Computed values

## Hf3Ru6InGa2 [Immm]
r²SCAN results
cell volume (24 atoms): 375.0 Å³

## Ta2VFe2Co [C2/m]
GGA-PBEsol results
volume of the conventional unit cell: 153.7 Å³
number of formula units Z: 2
volume per atom: 12.80 Å³

## HgPbSe2 [P4/mmm]
GGA-PBEsol results
volume of the conventional unit cell: 102.5 Å³
number of atoms in the cell: 4
volume per atom: 25.62 Å³

## MgCrAs2O7 [P2_1/c]
r2SCAN+U results
cell volume V: 542.1 Å³
number of atoms in the cell: 44
volume per atom: 12.32 Å³

## Cu6FeSnS8 [F-43m]
r²SCAN results
unit cell volume (64 atoms): 1180 Å³
volume per atom: 18.44 Å³

## Y2InGaAl2N6 [P1]
SevenNet-0 (machine-learned potential) results
volume of the unit cell: 166.4 Å³
number of formula units Z: 1

## FeIr2Co [P4/mmm]
SevenNet-0 (machine-learned potential) results
volume of the conventional unit cell (Z = 1): 51.20 Å³
volume per atom: 12.80 Å³

## Mg4SSe3 [R3m]
PW91 results
volume of the conventional unit cell (hexagonal axes): 632.9 Å³
number of formula units Z: 3

## K4ZnCdPbSn [Cm]
PET-MAD-S 1.6 (machine-learned potential) results
volume of the unit cell (16 atoms): 599.2 Å³

## BaAl4O7 [C2/c]
GGA-PBEsol results
conventional cell volume (48 atoms): 662.5 Å³
volume per atom: 13.80 Å³

## Sr3PbF8 [I4/mmm]
r²SCAN results
unit cell volume (Z = 2): 395.0 Å³
volume per atom: 16.46 Å³

## MgZnSSe [R3m]
MACE-MPA-0 (machine-learned potential) results
unit cell volume (hexagonal axes, 12 atoms): 282.9 Å³